## Ba3Ca2Mg7 in R-3m
r2SCAN results
field gradient Vzz (Ca): -0.98 ×10²¹ V/m²
field gradient's asymmetry (Ca): 0.00
quadrupole coupling size (Ca): 0.965 MHz
highest NQR line (Ca): 0.207 MHz

## K9Fe2O7 in P2_13
r2SCAN+U results
mean Bader basin volume (K): 19.2 Å³
mean Bader basin volume (Fe): 12.6 Å³
mean Bader basin volume (O): 18.5 Å³